At the r2SCAN level, Y2NiB10 (Pbam) shows an energy above hull of 0.0 meV/atom, a cohesive energy of 6.33 eV/atom, a states at Fermi level of 0.16 per eV per atom, an unenhanced Sommerfeld coefficient of 4.8 mJ/(mol K²) and a density of 4.52 g/cm³.
At the r2SCAN level, T′-type La-326 (La3Ni2O6) shows an energy above hull of 53 meV/atom, a cohesive energy of 6.25 eV/atom, a states at Fermi level of 0.14 per eV per atom, an unenhanced Sommerfeld coefficient of 3.6 mJ/(mol K²) and a density of 6.90 g/cm³.
At the r2SCAN+rVV10 level, Br6 K4 Mg1 (R-3c, no. 167) shows a vibrational entropy (50 K) of 87 J/(mol K), a vibrational entropy (100 K) of 216 J/(mol K), a vibrational entropy (200 K) of 385 J/(mol K), a vibrational entropy (298 K) of 491 J/(mol K), a vibrational entropy (600 K) of 680 J/(mol K) and a vibrational entropy (1000 K) of 820 J/(mol K).
At the PBEsol+DMFT level, titanium(III) nitride (TiN) (+1% isotropic strain within the (111) plane) shows an electronic heat capacity coefficient γ of 2.416 mJ/(mol K²). When unstrained TiN (Fm-3m) is measured, the Sommerfeld coefficient is 2.5 mJ/(mol K²) (low-temperature specific heat).
According to r2SCAN+rVV10, In2 S1 Se2 (C2/m, no. 12) has a vibrational entropy (50 K) of 30.5 J/(mol K), a vibrational entropy (100 K) of 76.5 J/(mol K), a vibrational entropy (200 K) of 146.0 J/(mol K), a vibrational entropy (298 K) of 192.5 J/(mol K), a vibrational entropy (600 K) of 277.0 J/(mol K) and a vibrational entropy (1000 K) of 340.5 J/(mol K).
At the r2SCAN+rVV10 level, P1 S4 Sr1 (P-1, no. 2) shows an isochoric heat capacity (50 K) of 39.6 J/(mol K), an isochoric heat capacity (100 K) of 76.8 J/(mol K), an isochoric heat capacity (200 K) of 113.4 J/(mol K), an isochoric heat capacity (298 K) of 129.0 J/(mol K), an isochoric heat capacity (600 K) of 143.4 J/(mol K) and an isochoric heat capacity (1000 K) of 147.6 J/(mol K).
At the PBEsol+DMFT level, O1 Si1 Ti3 (Cmcm, no. 63) shows an electronic heat capacity coefficient γ of 5.855 mJ/(mol K²).
At the r2SCAN level, Sr3CoN3 (P63/m) shows an isochoric heat capacity (50 K) of 35.7 J/(mol K), an isochoric heat capacity (100 K) of 81.9 J/(mol K), an isochoric heat capacity (200 K) of 128.8 J/(mol K), an isochoric heat capacity (298 K) of 149.1 J/(mol K), an isochoric heat capacity (600 K) of 167.3 J/(mol K) and an isochoric heat capacity (1000 K) of 171.5 J/(mol K).